DFT results

compound & symmetry & method & result & experimental value \\
\hline
O$_{51}$Y$_{2}$Zr$_{24}$ & Pmm2, No. 25 & DFT (r2SCAN) & E above hull 55 meV atom⁻¹; E$_{coh}$ per atom 7.46 eV atom⁻¹; volumetric mass density 5.96 g cm⁻³ & - \\
tetragonal F$_{4}$LiY & - & DFT (r2SCAN) & E above hull 0.0 meV atom⁻¹; E$_{coh}$ per atom 5.59 eV atom⁻¹; volumetric mass density 4.00 g cm⁻³ & density = 3.95 g/cm³ (scheelite, single crystal) \\
AsMg$_{2}$N$_{3}$ & Cmc2$_{1}$, No. 36 & DFT (r2SCAN) & E above hull 0.0 meV atom⁻¹; E$_{coh}$ per atom 4.10 eV atom⁻¹; volumetric mass density 3.83 g cm⁻³ & - \\
AcGaO$_{3}$ & Pm-3m, No. 221 & DFT (r2SCAN) & E above hull 0.0 meV atom⁻¹; E$_{coh}$ per atom 5.94 eV atom⁻¹; volumetric mass density 9.33 g cm⁻³; spin-orbit-corrected formation energy per atom -2.957 eV atom⁻¹ & - \\
C5H6N6 & P2/c & r2SCAN+rVV10 & E above hull 254 meV atom⁻¹; E$_{coh}$ per atom 4.73 eV atom⁻¹; volumetric mass density 1.56 g cm⁻³ & - \\
ordered Rb$_{0.5}$K$_{0.5}$SnSb & P3m1, trigonal & r2SCAN+rVV10 & E above hull 0.0 meV atom⁻¹; E$_{coh}$ per atom 2.81 eV atom⁻¹; volumetric mass density 4.52 g cm⁻³; spin-orbit-corrected formation energy per atom -0.429 eV atom⁻¹ & - \\
Cs2LiY(BH4)6 & Fm-3 & DFT (r2SCAN) & E above hull 0.0 meV atom⁻¹; E$_{coh}$ per atom 3.35 eV atom⁻¹; volumetric mass density 2.19 g cm⁻³ & - \\
C2H10AlB5N2O10 & Pc & r2SCAN+rVV10 & E above hull 46 meV atom⁻¹; E$_{coh}$ per atom 5.33 eV atom⁻¹; volumetric mass density 1.85 g cm⁻³ & - \\
SSeSr$_{2}$ & R3m, No. 160 & r2SCAN+rVV10 & E above hull 101 meV atom⁻¹; E$_{coh}$ per atom 4.75 eV atom⁻¹; volumetric mass density 4.10 g cm⁻³ & - \\
Ba(OH)I & Pnma & r2SCAN+rVV10 & E above hull 0.0 meV atom⁻¹; E$_{coh}$ per atom 4.31 eV atom⁻¹; volumetric mass density 4.75 g cm⁻³; spin-orbit-corrected formation energy per atom -2.089 eV atom⁻¹ & - \\
GdO$_{8}$Se$_{2}$V & P2$_{1}$/m, No. 11 & DFT (r2SCAN) & E above hull 0.0 meV atom⁻¹; E$_{coh}$ per atom 5.03 eV atom⁻¹; volumetric mass density 5.14 g cm⁻³ & - \\
PdGaCrO6 & P42nm & DFT (r2SCAN) & E above hull 70 meV atom⁻¹; E$_{coh}$ per atom 4.46 eV atom⁻¹; volumetric mass density 6.03 g cm⁻³ & - \\